tetragonal calcium iron carbide (CaFeC) [P4₂/nnm]; r2SCAN; unit cell volume (Z = 4): 197.5 Å³
tetragonal strontium rhodium aluminum silicide (SrRhAl₄Si₂) [P4/mmm]; r2SCAN; unit cell volume: 146.8 Å³; number of atoms in the cell: 8
orthorhombic scandium aluminum nitride (Sc₃AlN₄) [Imm2]; PET-OMAD-S (machine-learned potential); unit cell volume: 197.6 Å³; number of atoms in the cell: 16
Ag2CdSnSeS3 [Cm]; r2SCAN+rVV10; unit cell volume: 399.2 Å³; number of atoms in the cell: 16; volume per atom: 24.95 Å³